BLYP predicts that alpha-Ti$_{2}$O$_{3}$ has an elastic constant C$_{33}$ of 290 GPa, an elastic constant C$_{44}$ of 89.7 GPa and an elastic constant C$_{66}$ of 88.3 GPa.
DFT (LDA) gives Nb$_{2}$CAs MAX phase an elastic constant C$_{33}$ of 369 GPa, an elastic constant C$_{44}$ of 189 GPa and an elastic constant C$_{66}$ of 122 GPa.
Experiment gives CuZn (Pm-3m) a C44 of 82.4 GPa (bcc, single crystal, ordered). HSEsol gives beta-brass (CuZn) in Pm-3m an elastic constant C$_{33}$ of 141 GPa, an elastic constant C$_{44}$ of 100 GPa and an elastic constant C$_{66}$ of 100 GPa.
DFT-r2SCAN gives rhombohedral Sr$_{2}$NiCu in R3m an elastic constant C$_{33}$ of 35.80 GPa, an elastic constant C$_{44}$ of 5.02 GPa, a Voigt-Reuss-Hill Poisson ratio ν$_{VRH}$ of 0.312, a polycrystalline longitudinal elastic wave velocity v$_{l}$ of 3.156 km s⁻¹, a v$_{t}$ (polycrystal) of 1.649 km s⁻¹ and a Debye characteristic temperature from elastic data of 176.9 K.